Calculated properties

r2SCAN+rVV10 run on C₁₄H₉ClN₂O₂ (P2₁, No. 4) finished: electrons per atom (filled shells, N 2p) = 3.5, band centre from the valence band top (filled shells, N 2p) = -4.02 eV, electrons per atom (filled shells, Cl 3p) = 5.1, band centre from the valence band top (filled shells, Cl 3p) = -2.98 eV
DFT (r2SCAN) run on Sc2MoO6 (P42/mnm) finished: electrons per atom (filled shells, Sc 3d) = 1.1, band centre from the valence band top (filled shells, Sc 3d) = -3.06 eV, electrons per atom (filled shells, Mo 4d) = 3.3, band centre from the valence band top (filled shells, Mo 4d) = -4.67 eV, electrons per atom (filled shells, O 2p) = 4.9, band centre from the valence band top (filled shells, O 2p) = -2.56 eV
DFT (r2SCAN) run on PbC₄N₆ (Pnma, No. 62) finished: electrons per atom (filled shells, N 2p) = 3.8, band centre from the valence band top (filled shells, N 2p) = -3.54 eV
r2SCAN+rVV10 run on cesium silver lutetium bromide (Cs₂AgLuBr₆) (Fm3̄m, No. 225) finished: electrons per atom (filled shells, Cs 5p) = 6.0, band centre from the valence band top (filled shells, Cs 5p) = -7.09 eV, electrons per atom (filled shells, Ag 4d) = 9.9, band centre from the valence band top (filled shells, Ag 4d) = -1.93 eV, electrons per atom (filled shells, Lu 5d) = 1.9, electrons per atom (filled shells, Lu 4f) = 14
DFT (r2SCAN) run on Cs₂Pd₃(P₂O₇)₂ (Cmc2₁, No. 36) finished: electrons per atom (filled shells, O 2p) = 5.0, band centre from the valence band top (filled shells, O 2p) = -4.23 eV
DFT (r2SCAN) run on intermetallic Cr₃Ir (Pm3̄n, No. 223) finished: electrons per atom (filled shells, Cr 3d) = 5.1, band centre from the Fermi level (filled shells, Cr 3d) = -2.15 eV, electrons per atom (filled shells, Ir 5d) = 7.9, band centre from the Fermi level (filled shells, Ir 5d) = -3.54 eV
DFT (r2SCAN) run on platinum gallium antimonide (Pt₁₂Ga₃Sb) (P4/mmm, No. 123) finished: electrons per atom (filled shells, Sb 5s) = 1.7, band centre from the Fermi level (filled shells, Sb 5s) = -10.28 eV, electrons per atom (filled shells, Sb 5p) = 3.0, band centre from the Fermi level (filled shells, Sb 5p) = -6.10 eV
DFT (r2SCAN) run on Ba₂Y₂Ge₄O₁₃ (C2/c, No. 15) finished: electrons per atom (filled shells, Ge 4p) = 1.0, band centre from the valence band top (filled shells, Ge 4p) = -3.64 eV, electrons per atom (filled shells, O 2p) = 5.1, band centre from the valence band top (filled shells, O 2p) = -1.91 eV
DFT (r2SCAN) run on YPt6Ge (P4/mmm) finished: electrons per atom (filled shells, Ge 4p) = 2.5, band centre from the Fermi level (filled shells, Ge 4p) = -5.41 eV
DFT (r2SCAN) run on intermetallic MnPd₃Ga (C2/c, No. 15) finished: electrons per atom (filled shells, Ga 4p) = 2.3, band centre from the Fermi level (filled shells, Ga 4p) = -3.80 eV
DFT (r2SCAN) run on AuSbS (P2₁3, No. 198) finished: electrons per atom (filled shells, S 3p) = 4.7, band centre from the Fermi level (filled shells, S 3p) = -4.18 eV
DFT (r2SCAN) run on Hf8Zr3 (R-3m) finished: electrons per atom (filled shells, Hf 5d) = 3.0, band centre from the Fermi level (filled shells, Hf 5d) = -1.51 eV, electrons per atom (filled shells, Zr 4d) = 3.1, band centre from the Fermi level (filled shells, Zr 4d) = -1.44 eV
r2SCAN+rVV10 run on barium platinum chloride (Ba₄Pt₂Cl) (R3̄m, No. 166) finished: electrons per atom (filled shells, Ba 5p) = 6.0, band centre from the Fermi level (filled shells, Ba 5p) = -14.16 eV, electrons per atom (filled shells, Pt 5d) = 9.5, band centre from the Fermi level (filled shells, Pt 5d) = -2.98 eV, electrons per atom (filled shells, Cl 3p) = 5.8, band centre from the Fermi level (filled shells, Cl 3p) = -5.97 eV
DFT (r2SCAN) run on platinum copper antimonide (Pt₆CuSb) (P4/mmm, No. 123) finished: electrons per atom (filled shells, Sb 5p) = 3.0, band centre from the Fermi level (filled shells, Sb 5p) = -5.73 eV
DFT (r2SCAN) run on intermetallic Ti₂AuZn (Pmmm, No. 47) finished: electrons per atom (filled shells, Ti 3d) = 3.0, band centre from the Fermi level (filled shells, Ti 3d) = -1.55 eV, electrons per atom (filled shells, Au 5d) = 9.6, band centre from the Fermi level (filled shells, Au 5d) = -5.31 eV, electrons per atom (filled shells, Zn 3d) = 9.9, band centre from the Fermi level (filled shells, Zn 3d) = -7.26 eV
DFT (r2SCAN) run on intermetallic La₃Au₂Ga₉ (Immm, No. 71) finished: electrons per atom (filled shells, Ga 4s) = 1.1, band centre from the Fermi level (filled shells, Ga 4s) = -6.54 eV, electrons per atom (filled shells, Ga 4p) = 2.0, band centre from the Fermi level (filled shells, Ga 4p) = -3.33 eV